- cesium silver bismuth chloride double perovskite: PBE conventional cell volume 1314 Å³, number of atoms in the cell 40
- B7N6P (R3m): PET-OMat-S (machine-learned potential) conventional cell volume (hexagonal axes) 277.0 Å³, number of formula units Z 3
- ScCuNiGe2 (I-4m2): PBEsol conventional cell volume (Z = 2) 149.7 Å³
- NaYbS2 (R-3m): BLYP conventional cell volume (hexagonal axes) 283.9 Å³, number of atoms in the cell 12
- Ba3SrAg4 (Pmm2): r²SCAN conventional cell volume 282.5 Å³, number of formula units Z 1
- Er2Cu2O5 (Pna21): r²SCAN conventional cell volume 457.6 Å³, number of formula units Z 4
- Ac2NiCoO6 (Fm-3m): r²SCAN conventional cell volume (40 atoms) 474.0 Å³
- Ta2Sn (I4/mmm): PBEsol conventional cell volume (6 atoms) 111.9 Å³, volume per atom 18.65 Å³